DFT results

r²SCAN with HSE06 band edges gives Cl_S in RuPS (space group P21/c, no. 14) a unpaired electrons (charge +1) of 0.00, a unpaired electrons (charge 0) of 1 and a unpaired electrons (charge -1) of 0.00. r²SCAN gives PbCa2TeO6 (space group R3, no. 146) a mean electron effective mass of 0.92 electron masses. HSE06 gives a random alloy of Ge0.244Sn0.756 (space group Fd-3m) a computed band gap of 0.00 eV. r²SCAN+rVV10 predicts that NaLiNb2Te4 (space group P-3m1) has a density of 6.32 g/cm³, an energy above competing phases of 14 meV/atom and a cohesive energy of 4.04 eV/atom.